Simulation summary

When D019 Fe$_3$Sn in P6$_3$/mmc, #194 is calculated with r2SCAN, the heat of formation is 0.06 eV atom⁻¹. We ran r2SCAN on Ba$_3$Ga$_2$InSr$_3$ in P-62m, #189 and found that its volume scaling exponent of the magnetic moment is 0.94.